DFT results

formula & space group & system & method & longest O bond length in the first coordination shell [Å] \\
\hline
triclinic C$_7$H$_3$ClN$_2$O$_2$ & P-1, #2 & [010] axis strained uniaxially by -0.8% & HSE06+D3 & 1.221 \\